According to r²SCAN, monoclinic ordered LaZn1.5Cd2.5 (#5) has a density ρ of 7.374 g/cm³, an average nearest-neighbor distance of 2.807 angstrom, an a-axis lattice constant of 11.02 angstrom, a cell parameter along the b axis of 6.726 angstrom, a lattice parameter c of 6.297 angstrom and a lattice parameter β (conventional cell) of 90.98 °.
According to MS1, substitutional cobalt on the silver site (CoAg) in chalcopyrite silver gallium selenide (#122) (sublattice concentration 1/8) has a net spin magnetic moment per cell of 2.074 μB and a max. atomic spin moment m_s of 2.113 μB.
At the r²SCAN level, orthorhombic MgY3N (#47) shows a 11 component of the elastic stiffness tensor in Voigt notation of 131 GPa, a 12 component of the elastic stiffness tensor in Voigt notation of 43.5 GPa, a 13 component of the elastic stiffness tensor in Voigt notation of 9.0 GPa, a 22 component of the elastic stiffness tensor in Voigt notation of 137 GPa, a 23 component of the elastic stiffness tensor in Voigt notation of 33.3 GPa and a 33 component of the elastic stiffness tensor in Voigt notation of 118 GPa.
At the r²SCAN+U level, monoclinic Ta2FeBa3O9 (#12) shows a per-atom electron population of the occupied Ba(5p) states of 5.9, a centroid of the occupied Ba 5p PDOS (E_VBM = 0) of -12.15 eV, a per-atom electron population of the occupied Fe(3d) states of 6.1, a centroid of the occupied Fe 3d PDOS (E_VBM = 0) of -3.54 eV, a per-atom electron population of the occupied Ta(5d) states of 2.4 and a centroid of the occupied Ta 5d PDOS (E_VBM = 0) of -5.06 eV.